Simulation summary

We ran DFT (r2SCAN) on tetragonal IrCr₈ (I4/mmm, No. 139) and found that its Cr spin moment magnitude (with SOC) is 2.52 Bohr magnetons and its Ir spin moment magnitude (with SOC) is 0.16 Bohr magnetons.

We ran DFT (r2SCAN) on rhombohedral Ga₆Zn₂Ag₃ (R3̄m, No. 166) and found that its Im ε_inter at ħω = 0.5 eV is 203, its Im ε_inter at ħω = 0.75 eV is 100, its Im ε_inter at ħω = 1 eV is 53, its Im ε_inter at ħω = 1.25 eV is 37, its Im ε_inter at ħω = 1.5 eV is 26 and its Im ε_inter at ħω = 2 eV is 23.

We ran r²SCAN+rVV10 on Ba3CeMgS6 (R-3c) and found that its ΔE_hull is 0.0 meV per atom, its cohesive energy E_c is 5.11 eV/atom and its mass density is 4.43 g/cc.

We ran DFT (PBEsol) on SrPbH2O2ClBr (P3m1) (2 + 2 superlattice) and found that its mean atomic volume is 18.9 Å3/atom.

We ran WC on triclinic In₂CdZn₃P₂N₈ (P1, No. 1) (remark: doubtful: it includes the strain energy of another functional's geometry) and found that its ΔE_mix vs. Pmn21 Zn₂InPN₄ and Pmn21 Cd₂InPN₄ is 12.63 meV per atom.

We ran r²SCAN+rVV10 shifted to the HSE06 gap on triclinic CuC₄NH₃I (P1̄, No. 2) and found that its calculated offset of the absorption onset above the band gap is 0.16 eV, its energy at which direct absorption first reaches 10 per micrometre is 2.39 eV, its linear absorption coefficient (direct transitions, 589 nm) is 1.9 per μm and its ideal PCE at 0.5 μm absorber thickness (direct transitions only) is 20.2 %.

When CdInCrO4 (Imma) is calculated with r²SCAN+U, the Cr–O nearest-neighbor distance is 2.01 Å, the In–O nearest-neighbor distance is 2.15 Å and the Cd–O nearest-neighbor distance is 2.16 Å.

We ran DFT (r2SCAN) on monoclinic Ga₄Zn₂La₃ (C2/m, No. 12) and found that its La 5d contribution to N(E_F) in states per eV per La atom is 0.96, its La 4f contribution to N(E_F) in states per eV per La atom is 0.071, its Zn 3d contribution to N(E_F) in states per eV per Zn atom is 0.015, its Ga 4s contribution to N(E_F) in states per eV per Ga atom is 0.010 and its Ga 4p contribution to N(E_F) in states per eV per Ga atom is 0.46.